Simulation summary

r2SCAN meta-GGA gives OsO2 (space group P42/mnm) a least plasma energy over polarisations of 3.07 eV, a ratio of the second-greatest to the greatest of the three principal plasma energies of 1, a share of sunlight that a flat surface absorbs of 43 % and a transmittance of daylight through a film 20 nm thick of 50 %. HSE06 hybrid DFT predicts that GaInSe2 (space group P-1) has a mean electron mass of 0.27 electron masses. MACE-MPA-0 (machine-learned potential) gives GaInAl4P4As2 (space group Cm) (+1.5% [001] uniaxial strain) a volume of 22.6 Å³ per atom. r2SCAN meta-GGA gives CuCaO2 (space group Cmcm) a vibrational free energy (50 K) of 56 meV/atom, a vibrational free energy (100 K) of 55 meV/atom, a vibrational free energy (200 K) of 45 meV/atom, a vibrational free energy (298 K) of 27 meV/atom, a vibrational free energy (600 K) of -67 meV/atom and a vibrational free energy (1000 K) of -248 meV/atom. r2SCAN meta-GGA predicts that the (11-21) surface of Sc3Ni2RhSn3 (space group P-62m) (ending in Rh over Sn and, on the other side, ending in 2 Ni over 2 Sc) has a mean surface energy of 1.27 J/m² and a mean tensile surface stress averaged over directions of 1.2 N/m. r2SCAN meta-GGA predicts that YCoSi (space group P4/nmm) has a states at the Fermi level of 0.45 per eV per atom. r2SCAN meta-GGA gives TaPt8 (space group I4/mmm) (+0.8% uniaxial strain along [100]) a lowest optical phonon at the zone centre (negative if imaginary) of 82.62 cm⁻¹. r2SCAN meta-GGA predicts that La2MgSn (space group P4/mmm) has a permittivity at 633 nm (ε1) of -1.7 and a permittivity at 633 nm (ε2) of 19. LAK gives AgSr2As (space group R-3m) a hole mass (harmonic mean over directions) of 1.738 m_e. an optimally tuned hybrid with spin-orbit coupling predicts that Nb2LaRbO7 (space group P4/mmm) has a calculated band gap of 3.63 eV. r²SCAN+U predicts that Ni2Tm2O7 (space group Fd-3m) (remark: 4f levels left out) has a calculated band gap of 0.92 eV. DFT (PBEsol) predicts that Zn4MgS3Te2 (space group R3m) (remark: doubtful: the gap is so narrow that the bands may be inverted) has a mean electron mass of 0.13 electron masses. r2SCAN meta-GGA gives ScBa2HO3 (space group P4/nmm) a volume of 17.1 Å³ per atom. rVV10 gives Sn2SiSe6 (space group R-3) (constrained to the Sn2GeSe6 lattice) (remark: doubtful: the gap is so narrow that the bands may be crossed or inverted) a calculated band gap of 0.12 eV. r²SCAN+rVV10 predicts that the AgBr(111)/GaAs(111)B interface, coincidence cell 3 has a work of separation of 0.859 J/m², a shortest distance across of 2.46 Å and an interface dipole of 0.664 eV. r2SCAN meta-GGA predicts that Fe14CrV (space group Cmmm) has a field gradient Vzz (V) of 2.77 ×10²¹ V/m², a field gradient's asymmetry (V) of 0.45, a quadrupole coupling size (V) of 3.49 MHz, a highest NQR line (V) of 0.732 MHz, a field gradient Vzz (Cr) of -1.33 ×10²¹ V/m² and a field gradient's asymmetry (Cr) of 0.85. r2SCAN meta-GGA predicts that TaScP (space group Pnma) has a rms displacement along one axis at 298 K (Sc) of 0.065 Å, a rms displacement along one axis at 298 K (Ta) of 0.052 Å and a rms displacement along one axis at 298 K (P) of 0.064 Å. HSE06 hybrid DFT gives AgAuSb4 (space group P2/m) a calculated band gap of 0.00 eV. HSE06 hybrid DFT gives AlGaSrSe4 (space group P4/nbm) a calculated band gap of 2.76 eV. GW (G0W0@PBEsol) predicts that Al3InP4 (space group R3m) has a calculated smallest direct gap of 2.740 eV. r²SCAN with HSE06 band edges gives Zn-site Li (LiZn) in WZnN2 (space group P63/mmc) (in equilibrium with the host's decomposition products) (remark: Its formation energy is below zero at every Fermi level, so either the crystal takes up this defect in bulk, or a competing phase that would limit it isn't listed) a formation energy with Fermi level at valence band top (charge 0) of -0.73 eV and a formation energy with Fermi level at valence band top (charge -1) of -0.72 eV. r²SCAN+rVV10 predicts that C8H12O5 (space group P-1) has an energy of formation of -0.35 eV per atom. r²SCAN+U gives AuFeO3 (space group C2/m) a net moment of 0.00 μB per atom. r2SCAN meta-GGA gives Ba4Ir3O10 (space group Cmce) a bulk modulus of 108 GPa. r²SCAN+rVV10 predicts that the Ba2In2O5(100)/BaHCl(001) interface has a shortest distance across of 2.56 Å. HSE06 hybrid DFT gives cesium hydrosulfide (space group Pnna) a calculated least direct gap of 4.58 eV, a calculated band gap with spin-orbit coupling of 4.58 eV, a density of 3.40 g/cm³ and an energy above competing phases of 9 meV/atom. r2SCAN meta-GGA predicts that Zn3PdCa4 (space group Pmm2) has an interband ε2 (0.5 eV) of 89, an interband ε2 (0.75 eV) of 43, an interband ε2 (1 eV) of 24, an interband ε2 (1.25 eV) of 18, an interband ε2 (1.5 eV) of 16 and an interband ε2 (2 eV) of 9.0. DFT-LDA predicts that a neutral Se-on-Ag antisite in LiAgGa2Se4 (space group I-4) (32-atom cell, from the pure elements) (remark: doubtful: it includes the strain energy of another functional's geometry) has a defect formation energy of 1.68 eV. r2SCAN meta-GGA gives Ca6GaSn2 (space group P-62m) a unscreened plasma energy of free electrons of 2.58 eV, a least unscreened plasma energy over polarisations of 0.32 eV, a lowest plasmon of 11.26 eV, a plasmonic quality −ε1/ε2 at 633 nm of 0.21, a sunlight absorbed by an opaque piece of 48 % and a daylight through a 10 nm film of 32 %. HSE06 hybrid DFT predicts that a H–W defect pair (H_i–W_Hf) in monoclinic hafnium oxide has a binding energy (positive if they attract) (Fermi level at the host's own trapped hole's level) of -0.28 eV, a binding energy (positive if they attract) (Fermi level at mid-gap) of -0.11 eV and a binding energy (positive if they attract) (between neutral defects) of 2.10 eV. r²SCAN with HSE06 band edges gives a film of Ti2Ga on GaAs(100) (remark: this method failed its lab check) an electron barrier of 0.57 eV and a hole barrier of 0.65 eV. r2SCAN meta-GGA predicts that Sn2Au3Ge (space group Cmc21) has a field gradient Vzz (Sn) of 7.38 ×10²¹ V/m², a field gradient's asymmetry (Sn) of 0.97, a field gradient Vzz (Ge) of -6.66 ×10²¹ V/m², a field gradient's asymmetry (Ge) of 0.38, a quadrupole coupling size (Ge) of 31.6 MHz and a highest NQR line (Ge) of 5.20 MHz.